Calculated properties

Calculations on elpasolite (dipotassium sodium aluminum hexafluoride) (K2NaAlF6) with r²SCAN yield an isochoric heat capacity (50 K) of 48 J/(mol K), an isochoric heat capacity (100 K) of 111 J/(mol K), an isochoric heat capacity (200 K) of 180 J/(mol K), an isochoric heat capacity (298 K) of 211 J/(mol K), an isochoric heat capacity (600 K) of 238 J/(mol K) and an isochoric heat capacity (1000 K) of 245 J/(mol K).

Calculations on Nb5S2 (niobium sulfide) (No. 15) with r²SCAN yield an energy above hull of 111 meV/atom, a cohesive energy of 6.02 eV/atom, a states at Fermi level of 0.68 per eV per atom, an unenhanced Sommerfeld coefficient of 11.13 mJ/(mol K²) and a density of 7.64 g/cm³.

Calculations on Sc2AuSi3 (scandium gold silicide) (No. 69) with r²SCAN yield an energy above hull of 39 meV/atom, a cohesive energy of 4.90 eV/atom, a states at Fermi level of 0.33 per eV per atom, an unenhanced Sommerfeld coefficient of 4.74 mJ/(mol K²), a density of 5.81 g/cm³ and a formation energy with spin-orbit coupling of -0.672 eV/atom.

Calculations on HfTiMoCu intermetallic (No. 216) with r²SCAN yield an energy above hull of 71 meV/atom, a cohesive energy of 5.22 eV/atom, a states at Fermi level of 0.73 per eV per atom, an unenhanced Sommerfeld coefficient of 6.88 mJ/(mol K²), a density of 9.91 g/cm³ and a formation energy with spin-orbit coupling of -0.082 eV/atom.